YFe2Ge2 (yttrium iron germanide) (space group I4/mmm) (double counting: fixed, bands: r2scan, kelvin: 600) was studied in r²SCAN+DMFT at 600 K with a fixed double counting, where its magnetic ions' share of the states at the poorer edge of the gap by DMFT, taken as 0 if there is no gap or a wide band sets it equals 0.00 %.

Within r²SCAN+DMFT at 600 K with a fixed double counting, Co10Ni5Pt4Ge (space group P4/mmm) (double counting: fixed, bands: r2scan, kelvin: 600) is found to have a magnetic ions' share of the states at the poorer edge of the gap by DMFT, taken as 0 if there is no gap or a wide band sets it of 0.00 %.

Within r²SCAN+DMFT at 600 K with a fixed double counting, the Ni-Cu-Au compound NiCuAu2 (space group P4/mmm) (double counting: fixed, bands: r2scan, kelvin: 600) is found to have a magnetic ions' share of the states at the poorer edge of the gap by DMFT, taken as 0 if there is no gap or a wide band sets it of 0.00 %.

SrLa5Ni2N6 (strontium lanthanum nickel nitride) (space group P4mm) (double counting: fixed, bands: pbesol, kelvin: 300) was studied in PBEsol+DMFT at 300 K with a fixed double counting, where its magnetic ions' share of the states at the poorer edge of the gap by DMFT, taken as 0 if there is no gap or a wide band sets it equals 0.00 %.

In7V4Se14 (indium vanadium selenide) (space group P3) (double counting: fixed, bands: pbesol, kelvin: 600) was studied in PBEsol+DMFT at 600 K with a fixed double counting, where its magnetic ions' share of the states at the poorer edge of the gap by DMFT, taken as 0 if there is no gap or a wide band sets it equals 0.00 %.

Within PBEsol+DMFT at 600 K with a fixed double counting, MnGaSi (space group I4/mmm) is found to have a magnetic ions' share of the states at the poorer edge of the gap by DMFT, taken as 0 if there is no gap or a wide band sets it of 0.00 % and a mean lasting moment of the Mn atoms by DMFT of 0.30 μB.

Within PBEsol+DMFT at 600 K with U = 6.1 eV and a fixed double counting, Fe2PdSb6 (space group Pnnm) (u: 6.1, double counting: fixed, kelvin: 600) is found to have a magnetic ions' share of the states at the poorer edge of the gap by DMFT, taken as 0 if there is no gap or a wide band sets it of 0.00 %.

Within r²SCAN+DMFT at 600 K with a fixed double counting, Mn2ZnC (manganese zinc carbide) (space group R-3m) (double counting: fixed, bands: r2scan, kelvin: 600) is found to have a magnetic ions' share of the states at the poorer edge of the gap by DMFT, taken as 0 if there is no gap or a wide band sets it of 0.00 %.

Within r²SCAN+DMFT at 600 K with a fixed double counting, Ti2Nb7MoTe16 (titanium niobium molybdenum telluride) (space group P-6m2) (double counting: fixed, bands: r2scan, kelvin: 600) is found to have a magnetic ions' share of the states at the poorer edge of the gap by DMFT, taken as 0 if there is no gap or a wide band sets it of 0.00 %.

Mo2N (space group I41/amd) was studied in r²SCAN+DMFT at 600 K, where its magnetic ions' share of the states at the poorer edge of the gap by DMFT, taken as 0 if there is no gap or a wide band sets it equals 0.00 %.